First-principles data

1. YAgSn (P63mc, hexagonal), conduction electrons: r2SCAN with spin–orbit coupling (remark: The undoped crystal's own electrons and holes change the coefficient by 10 μV/K or more up to 10²¹ per cm³ at 300 K, up to 10²¹ at 600 K and up to 10²¹ at 900 K, and the second set's often at heavier doping and lower temperature too. Those values hang on the overlap, and on giving electrons and holes the same relaxation time. r2SCAN can close a real gap. HSE06 gives these bands no gap) thermoelectric power at 600 K and a carrier density of 1e+18 cm⁻³ -26 μV K⁻¹, thermoelectric power at 600 K and a carrier density of 1e+19 cm⁻³ -26 μV K⁻¹, thermoelectric power at 600 K and a carrier density of 1e+20 cm⁻³ -27 μV K⁻¹, thermoelectric power at 600 K and a carrier density of 1e+21 cm⁻³ -29 μV K⁻¹
2. MgGeSe2 (P-3m1, trigonal), conduction electrons: HSE06 with spin–orbit coupling thermoelectric power at 600 K and a carrier density of 1e+18 cm⁻³ -438 μV K⁻¹, thermoelectric power at 600 K and a carrier density of 1e+19 cm⁻³ -264 μV K⁻¹, thermoelectric power at 600 K and a carrier density of 1e+20 cm⁻³ -172 μV K⁻¹, thermoelectric power at 600 K and a carrier density of 1e+21 cm⁻³ -89 μV K⁻¹
3. Ca3ZnO4 (Cmmm, orthorhombic), conduction electrons: r2SCAN with spin–orbit coupling thermoelectric power at 600 K and a carrier density of 1e+18 cm⁻³ -456 μV K⁻¹, thermoelectric power at 600 K and a carrier density of 1e+19 cm⁻³ -262 μV K⁻¹, thermoelectric power at 600 K and a carrier density of 1e+20 cm⁻³ -99 μV K⁻¹
4. β-lithium metatitanate (C2/c, monoclinic), hole carriers: HSE06 with spin–orbit coupling thermoelectric power at 600 K and a carrier density of 1e+18 cm⁻³ 790 μV K⁻¹, thermoelectric power at 600 K and a carrier density of 1e+19 cm⁻³ 592 μV K⁻¹, thermoelectric power at 600 K and a carrier density of 1e+20 cm⁻³ 394 μV K⁻¹, thermoelectric power at 600 K and a carrier density of 1e+21 cm⁻³ 204 μV K⁻¹
5. Sr4Ti3O10 (I4/mmm, tetragonal), conduction electrons: HSE06 with spin–orbit coupling thermoelectric power at 600 K and a carrier density of 1e+18 cm⁻³ -594 μV K⁻¹, thermoelectric power at 600 K and a carrier density of 1e+19 cm⁻³ -396 μV K⁻¹, thermoelectric power at 600 K and a carrier density of 1e+20 cm⁻³ -201 μV K⁻¹, thermoelectric power at 600 K and a carrier density of 1e+21 cm⁻³ -58 μV K⁻¹
6. YIrSi3 (I4mm, tetragonal), conduction electrons: r2SCAN with spin–orbit coupling (remark: The undoped crystal's own electrons and holes change the coefficient by 10 μV/K or more up to 10²¹ per cm³ at 300 K, up to 10²¹ at 600 K and up to 10²¹ at 900 K, and the second set's often at heavier doping and lower temperature too. Those values, of which some even have their sign reversed, hang on the overlap, and on giving electrons and holes the same relaxation time. HSE06 gives these bands no gap) thermoelectric power at 600 K and a carrier density of 1e+18 cm⁻³ 3 μV K⁻¹, thermoelectric power at 600 K and a carrier density of 1e+19 cm⁻³ 3 μV K⁻¹, thermoelectric power at 600 K and a carrier density of 1e+20 cm⁻³ 3 μV K⁻¹, thermoelectric power at 600 K and a carrier density of 1e+21 cm⁻³ 2 μV K⁻¹
7. SrSn4Te5 (Immm, orthorhombic), hole carriers: HSE06 with spin–orbit coupling thermoelectric power at 600 K and a carrier density of 1e+18 cm⁻³ 418 μV K⁻¹, thermoelectric power at 600 K and a carrier density of 1e+19 cm⁻³ 258 μV K⁻¹, thermoelectric power at 600 K and a carrier density of 1e+20 cm⁻³ 159 μV K⁻¹, thermoelectric power at 600 K and a carrier density of 1e+21 cm⁻³ 56 μV K⁻¹
8. YBO2Se (Cmc21, orthorhombic), conduction electrons: r2SCAN with spin–orbit coupling thermoelectric power at 600 K and a carrier density of 1e+18 cm⁻³ -687 μV K⁻¹, thermoelectric power at 600 K and a carrier density of 1e+19 cm⁻³ -489 μV K⁻¹, thermoelectric power at 600 K and a carrier density of 1e+20 cm⁻³ -294 μV K⁻¹, thermoelectric power at 600 K and a carrier density of 1e+21 cm⁻³ -119 μV K⁻¹
9. KDyS2 (R-3m, rhombohedral), hole carriers: r2SCAN with spin–orbit coupling thermoelectric power at 600 K and a carrier density of 1e+18 cm⁻³ 632 μV K⁻¹, thermoelectric power at 600 K and a carrier density of 1e+19 cm⁻³ 435 μV K⁻¹, thermoelectric power at 600 K and a carrier density of 1e+20 cm⁻³ 249 μV K⁻¹, thermoelectric power at 600 K and a carrier density of 1e+21 cm⁻³ 105 μV K⁻¹
10. BiAsSe3 (R3m, rhombohedral), conduction electrons: r2SCAN with spin–orbit coupling (remark: The undoped crystal's own electrons and holes change the coefficient by 10 μV/K or more up to 10¹⁸ per cm³ at 600 K and up to 10¹⁹ at 900 K, and the second set's often at heavier doping and lower temperature too. Those values hang on the gap, and on giving electrons and holes the same relaxation time. r2SCAN usually makes a gap too narrow. HSE06 gives these bands a gap of 0.46 eV) thermoelectric power at 600 K and a carrier density of 1e+18 cm⁻³ -166 μV K⁻¹, thermoelectric power at 600 K and a carrier density of 1e+19 cm⁻³ -229 μV K⁻¹, thermoelectric power at 600 K and a carrier density of 1e+20 cm⁻³ -117 μV K⁻¹
11. ordered Cd0.5Zn0.5Se0.5S0.5 (R3m, rhombohedral), conduction electrons: HSE06 with spin–orbit coupling thermoelectric power at 600 K and a carrier density of 1e+18 cm⁻³ -348 μV K⁻¹, thermoelectric power at 600 K and a carrier density of 1e+19 cm⁻³ -165 μV K⁻¹, thermoelectric power at 600 K and a carrier density of 1e+20 cm⁻³ -51 μV K⁻¹
12. Ag3MoO3F3 (R3, rhombohedral), conduction electrons: HSE06 with spin–orbit coupling thermoelectric power at 600 K and a carrier density of 1e+18 cm⁻³ -676 μV K⁻¹, thermoelectric power at 600 K and a carrier density of 1e+19 cm⁻³ -478 μV K⁻¹, thermoelectric power at 600 K and a carrier density of 1e+20 cm⁻³ -280 μV K⁻¹, thermoelectric power at 600 K and a carrier density of 1e+21 cm⁻³ -92 μV K⁻¹